Calculated properties

## IrNi₃Ge₂ [Pmc2₁]
r2SCAN results
volume: 12.4 Å³/atom